Simulation summary

r2SCAN+rVV10 predicts that Sc3SbTe2 [P-3m1] has a modulus of rigidity (G) of 38 GPa and a tensile modulus of 96 GPa.